RbZr2N3 (#164) by r2SCAN => magnetic moment 0.00 μB/formula unit
Y2GaP (#63) by r2SCAN => magnetic moment 0.00 μB/formula unit
MnRu2P (#225) by r2SCAN => magnetic moment 4.0 μB/formula unit
TiN2O6 (#163) by r²SCAN+U+rVV10 => magnetic moment 0.00 μB/formula unit
KLaCu2B2S6 (#1) by HSE06 => magnetic moment 0.00 μB/formula unit
Ba2Sr6MnTi7O24 (#35) by r²SCAN+U => magnetic moment 0.00 μB/formula unit
Ca2Zn3Al6 (#189) by r2SCAN => magnetic moment 0.00 μB/formula unit
YPdGe (#44) by r2SCAN => magnetic moment 0.00 μB/formula unit